Calculations on Ni5Al6O14 in P-1 with r²SCAN yield a volume of the unit cell of 460.0 Å³ and a number of formula units Z of 2.
With SCAN, we obtain for BaB6 in Pm-3m a volume of the unit cell (Z = 1) of 77.14 Å³.
With HSE, we obtain for BaSr2CaO4 in Cmmm a volume of the unit cell of 275.1 Å³ and a number of formula units Z of 2.
Calculations on Ca1 Cd1 P2 Sr1 in Cmc21, orthorhombic with r²SCAN yield a volume of the unit cell (20 atoms) of 499.8 Å³ and a volume per atom of 24.99 Å³.
With r²SCAN, we obtain for Eu2 F1 H5 Li2 in P4/mmm, tetragonal a volume of the unit cell (Z = 1) of 105.4 Å³.
With r²SCAN, we obtain for NaBi2FeS5 in Cccm a volume of the unit cell (36 atoms) of 871.2 Å³.
Calculations on potassium lutetium sulfide in R-3m, rhombohedral with GGA-PBEsol yield a volume of the unit cell (hexagonal axes, 12 atoms) of 288.1 Å³.
Calculations on Ba8 Ni3 O24 Ta4 in R-3m, rhombohedral with r²SCAN+U yield a volume of the unit cell (hexagonal axes, 117 atoms) of 1670 Å³.